DFT results

When CaGe$_{2}$O$_{5}$ in P$\bar{1}$ (+2% equibiaxial strain in (100), other strain components zero) is calculated with HSE, the computed band gap is 4.15 eV.
We ran r²SCAN on hexagonal RbLiBeF4 in P63, hexagonal and found that its distance between the nearest beryllium and fluorine atoms is 1.55 angstrom, its distance between the nearest lithium and fluorine atoms is 1.84 angstrom and its distance between the nearest rubidium and fluorine atoms is 2.91 angstrom.
When BaMnSbSe$_{4}$ in Pnnm is calculated with r²SCAN, the largest local moment is 4.26 μB, the saturation magnetization is 0.00 T and the lowest energy among non-FM spin configurations, referenced to FM is -12 meV per magnetic atom.
When CuHf$_{15}$Ir$_{16}$La$_{8}$ in P$\bar{4}$m2 is calculated with GGA-PBEsol, the B$_{0}$ is 139 GPa.
When CeNiP in P63/mmc is calculated with r²SCAN, the electron occupation of the 3p subshell per phosphorus atom is 3.8 and the centre of gravity of the occupied P 3p states with respect to the Fermi energy is -3.72 eV.
When Sr2PtH6 in Cmce (at 300 K) is calculated with r²SCAN, the phonon thermal conductivity is 2.4 W/m·K, the lattice thermal conductivity κ$_{pure}$ of isotopically pure material is 2.4 W/m·K, the phonon thermal conductivity for a grain size of 100 nm is 1.8 W/m·K, the phononic thermal diffusivity is 1.4 mm²/s and the volumetric heat capacity at constant volume is 1.76 MJ/(m³ K).
When Fr3AuPo in P63/m is calculated with r2SCAN+rVV10, the position of the reflectivity dip is 690 nm and the reflectivity at the dip is 12 %.
We ran r²SCAN on Ba$_{2}$Bi$_{2}$O$_{13}$Si$_{4}$ in C2/c (T = 600 K) and found that its lattice contribution to the thermal conductivity along a within one grain of size 100 nm is 0.92 W/m·K, its lattice thermal conductivity along the b axis within a single 100 nm grain is 1.1 W/m·K and its κ$_{L}$ ∥ c (within one 100 nm grain) is 1.3 W/m·K.
We ran r²SCAN on H$_{8}$Mo$_{2}$Sr in Cm and found that its formation energy per atom is -0.13 eV per atom.
We ran HSE on O$_{8}$P$_{2}$SnSr in P$\bar{3}$ and found that its computed band gap is 5.87 eV. In experiments on O8P2SnSr (phase not stated), the optical gap is 3.76 eV (UV absorption edge, UV-Vis absorption).
We ran r²SCAN on ZnBeS2 in Cm and found that its average partial charge on zinc by Bader partitioning is 0.95 e, its average partial charge on beryllium by Bader partitioning is 1.68 e and its average partial charge on sulfur by Bader partitioning is -1.32 e.
We ran r2SCAN+rVV10 on S$_{2}$Sb$_{2}$Se in Pnma (remark: has imaginary modes) and found that its phonon ω$_{min}$ (imaginary modes negative) is -111 cm^-1 and its highest phonon frequency ω$_{max}$ is 308 cm^-1.
We ran HSE on the (100) surface plane of Co$_{2}$FeRh in I$\bar{4}$m2 (t$_{film}$ = 3.6 Å) (remark: doubtful: it includes the strain energy of another functional's geometry) and found that its γ$_{surf}$ is 1.89 J/m^2.
We ran LMBJ on AlGa$_{3}$Sb$_{4}$ in P$\bar{4}$3m (under 2 GPa pressure) and found that its computed band gap is 1.07 eV.
When Ba2SiO4 in P21/m is calculated with GW (G0W0 from r2SCAN), the computed band gap is 7.08 eV.
We ran r²SCAN on HfTi4Os in C2/m and found that its bare intraband plasma frequency ħω_p is 2.71 eV, its lowest principal unscreened plasma frequency is 2.57 eV, its first (lowest) plasmon energy is 9.50 eV, its total solar absorptance of an opaque surface is 44 %, its visible transmittance T$_{vis}$ at a film thickness of 10 nm is 18 % and its bandwidth of hyperbolic dispersion is 0.00 eV.
We ran r2SCAN+rVV10 on CuC$_{3}$H$_{6}$S$_{3}$I in P$\bar{1}$ and found that its computed direct band gap with SOC is 1.51 eV.
We ran r²SCAN on AlGa$_{4}$Pd in I4/mcm and found that its Ga quadrupolar coupling constant C$_{Q}$ (absolute value) is 4.58 MHz, its highest zero-field quadrupole resonance frequency of the Ga nuclei is 2.38 MHz, its V$_{zz}$(Al) is -3.83 ×10²¹ V/m², its Al quadrupolar asymmetry parameter η$_{Q}$ is 0.00, its Al quadrupolar coupling constant C$_{Q}$ (absolute value) is 13.6 MHz and its highest zero-field quadrupole resonance frequency of the Al nuclei is 4.07 MHz.
When Mn3Pd5 in Cmmm is calculated with r²SCAN, the modulus of elasticity in shear is 63 GPa and the Young's modulus is 167 GPa.
We ran r²SCAN on C$_{2}$Ge$_{2}$La$_{5}$ in Pbam and found that its average phonon wavenumber is 193 cm^-1, its Debye temperature from the mean phonon frequency is 371 K, its largest phonon band gap is 760 cm^-1, its energy of zero-point lattice vibrations is 36.0 meV/atom and its specific heat c$_{v}$ at 298 K is 0.236 kJ/(kg K).
We ran HSE06 on a learned potential's paths on vacancy-mediated phosphorus self-diffusion in vanadium tetraphosphide in C2/c (path: the easiest) and found that its migration energy barrier is 0.52 eV.
We ran r²SCAN on the Hf$_{\mathrm{In}}$-F$_{\mathrm{O}}$ associate in c-indium oxide and found that its lowest calculated energy vs. the NN pair (charge +2, separation 3.83 Å) is -0.14 eV, its lowest calculated energy vs. the NN pair (charge +2, separation 4.03 Å) is -0.21 eV, its lowest calculated energy vs. the NN pair (charge +2, separation 4.28 Å) is -0.23 eV, its lowest calculated energy vs. the NN pair (charge +2, separation 4.3 Å) is -0.23 eV, its lowest calculated energy vs. the NN pair (charge +2, separation 4.31 Å) is -0.17 eV and its lowest calculated energy vs. the NN pair (charge +2, separation 4.34 Å) is -0.15 eV.
When Rh$_{5}$SbZr$_{2}$ in Pbam is calculated with r²SCAN, the electron occupation of the 4d subshell per zirconium atom is 2.8, the centre of gravity of the occupied Zr 4d states with respect to the Fermi energy is -3.37 eV, the electron occupation of the 4d subshell per rhodium atom is 8.4, the centre of gravity of the occupied Rh 4d states with respect to the Fermi energy is -2.88 eV, the electron occupation of the 5s subshell per antimony atom is 1.4 and the centre of gravity of the occupied Sb 5s states with respect to the Fermi energy is -11.20 eV.
When iron(110)/tantalum hemicarbide (0001) (anti-CdI2 type) is calculated with r2SCAN+rVV10, the ideal work of separation (W$_{sep}$) is 5.42 J/m^2, the effective work of adhesion min(W$_{sep}$, 2γ_metal) is 5.42 J/m^2, the angle of contact is 25 ° and the interface spacing is 2.23 angstrom.
When BaHfO$_{6}$PtSr in Cm is calculated with MS0, the cell volume per atom is 13.3 Å^3/atom.
When Ba$_{2}$F$_{4}$O$_{3}$W in Cc is calculated with r²SCAN, the electron Fröhlich parameter α$_{e}$ is 9.27, the Fröhlich coupling constant α for holes is 18.4 and the ⟨ħω_LO⟩ is 47 meV.
We ran r²SCAN on Ca$_{2}$Cu$_{4}$Ga$_{2}$La in C2/m and found that its V$_{zz}$(Ca) is -1.18 ×10²¹ V/m², its Ca quadrupolar asymmetry parameter η$_{Q}$ is 0.96, its Ca quadrupolar coupling constant C$_{Q}$ (absolute value) is 1.16 MHz, its highest zero-field quadrupole resonance frequency of the Ca nuclei is 0.224 MHz, its V$_{zz}$(La) is -10.9 ×10²¹ V/m² and its La quadrupolar asymmetry parameter η$_{Q}$ is 0.60.
When TiCu on gallium nitride (0001) is calculated with r2SCAN with HSE06 band edges (remark: this method failed its lab check), the n-type Schottky barrier is 0.69 eV and the p-type Schottky barrier is 2.46 eV.
We ran r²SCAN on AsK$_{2}$LiO$_{4}$ in C2/m and found that its As quadrupolar coupling constant C$_{Q}$ (absolute value) is 8.27 MHz and its highest zero-field quadrupole resonance frequency of the As nuclei is 4.15 MHz.
When F$_{\mathrm{O}}$ in Bi$_{2}$OS$_{2}$ in P4/nmm (in the growth limit that most favours this defect) is calculated with r2SCAN+rVV10 with HSE06 band edges (remark: further charges may be stable), the defect formation enthalpy with the Fermi energy at midgap is -0.36 eV.
When the (210) surface plane of N$_{2}$NbZr in P4/mmm is calculated with r2SCAN+rVV10, the γ$_{surf}$ is 2.12 J/m^2.
We ran r2SCAN+rVV10 on CoCr$_{2}$CuTe$_{6}$ in P$\bar{6}$2m and found that its cell volume per atom is 25.5 Å^3/atom.